Computed values

With r2SCAN with HSE06 band edges, we obtain for a vacant silver site in Ag2GeS3 [#36] (in the growth that favours it most) a formation energy in the 0 charge state with the Fermi level at the valence band maximum of 1.07 eV and a formation energy in the -1 charge state with the Fermi level at the valence band maximum of 1.19 eV.
With r2SCAN with HSE06 band edges, we obtain for chlorine incorporated on the oxygen sublattice in barium carbonate [#59] (site 4e at 0.25 0.55 0.63, in the growth that favours it most) (remark: further charges may be stable) a formation energy in the 0 charge state with the Fermi level at the valence band maximum of 3.88 eV and a formation energy in the -1 charge state with the Fermi level at the valence band maximum of 7.77 eV.